Simulation summary

Task: estimate the r2SCAN result for Ga substituting for Si at the SiO2/4H-SiC(0001) interface (1.74×10¹⁴ per cm²) (remark: energies inside the insulator are largely the cost of charging the slab; an idealized interface; this method failed its lab check).
Answer: substitutional site energy on the Si site in the interior of 4H-SiC, relative to the main interface site 0.24 eV, E(Si site, 5th atomic layer of 4H-SiC) − E(main interface site) 0.26 eV, E_rel (X_Si, layer 3 of 4H-SiC) vs. main interface site 0.00 eV, relative energy of the substitutional impurity on the Si site in the 1st atomic layer of 4H-SiC (main interface site = 0) 0.30 eV and substitutional impurity energy on the silicon site in the bulk region of SiO2, referenced to the principal interface site 3.62 eV

Task: estimate the r2SCAN result for B substituting for Si at the ZrSi2(010)/Si(001) interface (1.69×10¹⁴ per cm²) (remark: the contact is strongly strained; a lone dopant may differ; an idealized interface; this method failed its lab check).
Answer: E(Si site, interior of Si) − E(main interface site) 0.66 eV, energy change on moving the dopant from the main interface site to the Si lattice site in the seventh atomic layer on the Si side 0.52 eV, energy change on moving the impurity from the main interface site to a substitutional site in the third atomic layer of Si 0.20 eV, energy for Si-site substitution in the second atomic layer of Si with respect to the main interfacial site 0.00 eV, total energy with the impurity replacing Si in the first atomic layer of Si minus that with it at the main interface site 0.06 eV and site energy for Si-site substitution in the third atomic plane of ZrSi2 (referenced to the main interfacial site) 0.66 eV

Task: estimate the r2SCAN result for substitutional Sb on the N site at the AlN/GaN(0001) interface (2.85×10¹⁴ per cm²).
Answer: substitutional impurity energy on the nitrogen site in the bulk region of GaN, referenced to the principal interface site 0.00 eV, energy at the N site in the sixth atomic layer of GaN relative to the main interface site 0.00 eV, total energy with the impurity replacing N in the fourth atomic layer of GaN minus that with it at the main interface site 0.00 eV, energy for N-site substitution in the second GaN atomic layer with respect to the main interfacial site 0.00 eV and substitutional impurity energy on the nitrogen site in the bulk region of AlN, referenced to the principal interface site 2.08 eV

Q: What does HSE06 give for H as an interstitial at the interface of SiO2 on Si(110), graded model (1.59×10¹⁴ per cm²) (remark: another sort of site lies lower; energies inside the oxide are probably several eV too high; an idealized interface; this method failed its lab check)?
A: The energy of the interstitial configuration in the interior of silicon, measured from the primary interface site is 0.81 eV, the interface O-site substitution energy relative to the main interface site is -0.51 eV, the energy of an interstitial at the interface relative to the main interface site is 0.00 eV and the ΔE (main interface site → interstitial site in bulk SiO2) is 1.33 eV.